According to r2SCAN+rVV10 with HSE06 band edges, a Sb antisite on the Te site (Sb_Te) in ScSb₃Te₆ (R3̄m, #166) (6c site (0, 0, 0.21), most favorable growth conditions for this defect) has a formation energy with Fermi level at valence band top (charge +1) of 0.84 eV, a formation energy with Fermi level at valence band top (charge 0) of 0.75 eV and a formation energy with Fermi level at valence band top (charge -1) of 0.76 eV. At the HSE06 level, cubic TiAl₃ ((001) biaxial strain, ε∥ = +1%, ε⊥ = 0) shows a calculated band gap of 0.00 eV. When unstrained TiAl3 (phase not stated) is measured, the band gap is 0 eV (metallic, no gap). According to r2SCAN+rVV10, Sr₂GeS₄ (P2₁/m, #11) (remark: has imaginary modes) has a most imaginary phonon frequency of -43 cm-1, a highest phonon frequency of 438 cm-1 and a highest longitudinal phonon frequency at gamma of 438 cm-1. At the r2SCAN level, LuU₄O₄S₅ (I4/mmm, #139) shows a mean interband ε2 from 800 to 2500 nm of 3.7. According to r2SCAN, Hf₃Zn₂Al₄ (C2/m, #12) has a volume of 17.1 Å³/atom. At the EAM (force field) level, Zr₈Fe₃Ni (P422, #89) (remark: doubtful: it relaxed to a cell whose proportions differ from the given one's by over 8%) shows a lowest optical phonon at the zone centre (negative if imaginary) of 98.09 cm⁻¹. According to r2SCAN, NaHg₅ (Cmmm, #65) has a resistivity times mean free path along worst axis of 14.8 ×10⁻¹⁶ Ω m². According to r2SCAN, Sc4Ge2O (I4/mmm) has a magnetic moment of 0.23 μB/atom.